[PBEsol] BAl4As3Sb2 (Cm, no. 8): volume of the conventional unit cell = 471.5 Å³, number of atoms in the cell = 20
[HSEsol] K24Bi7AuCl48 (P-1, no. 2): volume of the conventional unit cell (80 atoms) = 2482 Å³, volume per atom = 31.03 Å³
[LDA] FeSi-type ruthenium monosilicide: volume of the conventional unit cell (Z = 4) = 101.4 Å³, volume per atom = 12.68 Å³
[r2SCAN] Nb4Mo2Si3Ge (Immm): volume of the conventional unit cell = 621.9 Å³, number of atoms in the cell = 40
[PBEsol] L12 Ni3Co (Pm-3m, no. 221): volume of the conventional unit cell = 41.51 Å³, number of atoms in the cell = 4
[PBEsol] Zr3TaPt2Ge4 (Cm, no. 8): volume of the conventional unit cell (Z = 2) = 345.6 Å³, volume per atom = 17.28 Å³
[r2SCAN] MnF3 (manganic fluoride) (R-3c, no. 167): volume of the conventional unit cell (hexagonal axes, Z = 6) = 327.4 Å³, volume per atom = 13.64 Å³
[r²SCAN+rVV10] pyrochlore silver metaantimonate: volume of the conventional unit cell = 1078 Å³, number of formula units Z = 16, volume per atom = 13.47 Å³
[rev-vdW-DF2] PbSb2Te4 (R-3m): volume of the conventional unit cell (hexagonal axes, 21 atoms) = 697.5 Å³
[rev-vdW-DF2] PbSn3O4 (Cm, no. 8): volume of the conventional unit cell (16 atoms) = 290.8 Å³, volume per atom = 18.18 Å³
[r2SCAN] ZrNi2Cu (Pmmn, no. 59): volume of the conventional unit cell = 106.4 Å³, number of formula units Z = 2
[r²SCAN+SOC] RbBa2AgBr6 (R3): volume of the conventional unit cell (hexagonal axes, Z = 3) = 1197 Å³
[PBEsol] Sc3Bi2Se (C2/m, no. 12): volume of the conventional unit cell (Z = 2) = 287.7 Å³
[r2SCAN] Ti2Pd5Cu (I4/mmm, no. 139): volume of the conventional unit cell = 232.2 Å³, number of formula units Z = 2
[SCAN] bcc lanthanum metal: volume of the conventional unit cell (2 atoms) = 76.17 Å³
[PBEsol] KTiSn2O6 (Amm2): volume of the conventional unit cell (Z = 2) = 387.0 Å³